Computed values

Sr2ReRhO6 (space group #148)
functional: optB88-vdW
remark: another spin order may be lower
total magnetic moment: 1.32 μB per formula unit

RbNa2Th6Mg8P8N6H (space group #160)
functional: r²SCAN+rVV10
magnetic moment: 0.00 μB/formula unit